Calculated properties

crystal  symmetry  method  result
NaTa$_{3}$O$_{8}$  #72  r2SCAN meta-GGA  per-axis rms displacement of Na atoms from equilibrium at 0 K 0.073 Å; per-axis rms displacement of Ta atoms from equilibrium at 0 K 0.027 Å; per-axis rms displacement of O atoms from equilibrium at 0 K 0.054 Å
BaEu$_{2}$ZnO$_{5}$  #62  r2SCAN meta-GGA  per-axis rms displacement of Ba atoms from equilibrium at 0 K 0.039 Å; per-axis rms displacement of Eu atoms from equilibrium at 0 K 0.030 Å; per-axis rms displacement of Zn atoms from equilibrium at 0 K 0.040 Å; per-axis rms displacement of O atoms from equilibrium at 0 K 0.062 Å
Ag$_{4}$Sn$_{3}$Se$_{8}$  #166  r2SCAN+rVV10  per-axis rms displacement of Ag atoms from equilibrium at 0 K 0.051 Å; per-axis rms displacement of Sn atoms from equilibrium at 0 K 0.041 Å; per-axis rms displacement of Se atoms from equilibrium at 0 K 0.046 Å
MnFe$_{6}$Ge$_{6}$  #191  r2SCAN meta-GGA  per-axis rms displacement of Mn atoms from equilibrium at 0 K 0.059 Å; per-axis rms displacement of Fe atoms from equilibrium at 0 K 0.039 Å; per-axis rms displacement of Ge atoms from equilibrium at 0 K 0.040 Å